## NH₄GaH₃Br (No. 186)
HSE06+D3 results
theoretical minimum direct energy gap: 5.49 eV
crystallographic density D_x: 2.05 g/cm³
energy relative to competing phases: 118 meV atom⁻¹

## PdZn (No. 198)
PBE results
net magnetic moment μ: 0.00 μB/atom

## La₂Mg₃Al (No. 194)
isotropic Eliashberg theory in PBEsol results
superconducting T_c within the isotropic approximation to Eliashberg theory: 5.4 K

## LiCaCu2Sb2 (P-3m1)
phonons alone in r2SCAN, at 300 K results
electron MFP at 300 K from r²SCAN: 9.5 nm

## MnPtGa4 (P42/mmc)
r2SCAN results
net magnetic moment μ: 0.00 μB/atom

## Ba2TiO3 (Immm), double counting: fixed, kelvin: 600
PBEsol+DMFT at 600 K with a fixed double counting results
proportion of states on the magnetic ions at the poorer edge of the DMFT band gap, defined as 0 if the gap is absent or set by a broad band: 0.0 %

## LaPt4Cd (F-43m), compare: mixture
PBEsol against the same mixture results
energy above the competing phase assemblage at the GGA-PBEsol level: -62 meV atom⁻¹

## ScIr3B2 (P-62m)
PBE results
crystallographic density D_x: 13.34 g/cm³
energy relative to competing phases: 99 meV atom⁻¹
cohesive energy (E_coh): 7.00 eV/atom
density of states at the Fermi energy: 0.08 per eV per atom

## fluorite-type SrCl₂ (No. 225), +2% biaxial strain in the (001) plane
PET-OMat-S (machine-learned potential) results
frequency of the lowest Γ-point optical mode (negative values denote imaginary frequencies): 115.8 cm-1

## TaNbB₂O₈ (No. 119)
r2SCAN results
crystallographic density D_x: 6.61 g/cm³
energy relative to competing phases: 0 meV atom⁻¹
cohesive energy (E_coh): 6.99 eV/atom

## PtNiAl₃ (No. 156)
PBEsol results
bulk modulus K: 151 GPa

## NaSrSCl (No. 123)
optB86b-vdW results
heat of formation: -2.10 eV/atom